{"compound": "Sr2SnBiP", "space_group": "P21/m", "method": "r2SCAN+rVV10", "compression modulus [GPa]": 34}
{"compound": "Pm-3n W(110) on P21/c As2Se3(010)", "method": "r2SCAN+rVV10", "remark": "this method failed a lab check: work of separation", "work of separation per unit area [J/m2]": 3.22}
{"compound": "CuCd2InS4", "space_group": "I-42m", "method": "r²SCAN", "highest polar longitudinal optical phonon frequency [cm-1]": 322}
{"compound": "Y3Mg3RhCuAg", "space_group": "P-6", "method": "r²SCAN", "minimum Mg–Cu interatomic distance [Å]": 2.69, "minimum Y–Rh interatomic distance [Å]": 2.91, "minimum Mg–Ag interatomic distance [Å]": 2.93}
{"compound": "WC-type RuB", "system": "at 600 K", "method": "r²SCAN", "cutoff frequency for 50% of the phonon heat transport [cm-1]": 183, "cutoff frequency for 90% of the phonon heat transport [cm-1]": 250}
{"compound": "Ca8Pt2Si", "space_group": "Cm", "method": "r²SCAN", "Drude plasma energy ħΩ_p [eV]": 1.97, "root-mean-square Fermi velocity [×10⁵ m/s]": 3.09, "product of electrical resistivity ρ and carrier mean free path λ [×10⁻¹⁶ Ω m²]": 42.1, "lowest plasma frequency ωp [eV]": 1.10, "maximum Drude plasma frequency [eV]": 2.55, "ρλ product along the best axis [×10⁻¹⁶ Ω m²]": 26.1}
{"compound": "PuAm4O10", "space_group": "I4/mmm", "method": "HSE06", "theoretical bandgap energy [eV]": 0.60}
{"compound": "Cu2CdSnTe2Se2", "space_group": "C2", "method": "r2SCAN+rVV10", "theoretical bandgap energy [eV]": 0.09}
{"compound": "KCaAt3", "space_group": "Cmcm", "method": "r2SCAN+rVV10", "energy above the convex hull [meV per atom]": 3, "density ρ [g cm⁻³]": 5.53, "ΔEf with SOC [eV/atom]": -1.408}
{"compound": "Cs3RbAu2Sb2", "space_group": "Pm", "method": "HSE06", "theoretical bandgap energy [eV]": 1.52}
{"compound": "Zr3C2N", "space_group": "C2/c", "method": "r²SCAN", "ΔHf [eV/atom]": -1.37}
{"compound": "AgRh2S4", "space_group": "Fd-3m", "method": "r²SCAN", "density ρ [g cm⁻³]": 5.72, "signed distance to the hull of all other phases (positive above) [meV per atom]": 17, "E_coh [eV/atom]": 4.15, "D(EF) [per eV per atom]": 0.87}
{"compound": "Ca2Ni3Sn", "space_group": "R-3m", "method": "r²SCAN", "ρλ along the worst axis [×10⁻¹⁶ Ω m²]": 18.9}
{"compound": "TlMnF4·H2O", "space_group": "C2/c", "method": "r2SCAN+U shifted to the HSE06 gap", "refractive index n for 589 nm light polarised almost normal to the a–b plane": 1.64, "589 nm refractive index along an indicatrix axis inclined at 3° to a": 1.68, "RI at 589 nm (along b)": 1.71}
{"compound": "perovskite LuCrO3", "system": "at 300 K", "method": "r2SCAN+U", "third-order anharmonic force in classically sampled thermal configurations as a percent of the harmonic force": 14, "% of heat-carrying phonon scattering from 4ph processes": 11, "coherences' conductivity κC as a percentage of total lattice thermal conductivity": 4}
{"compound": "Sr2YWO6", "space_group": "P21/c", "method": "r2SCAN+U", "ΔHf [eV/atom]": -3.15}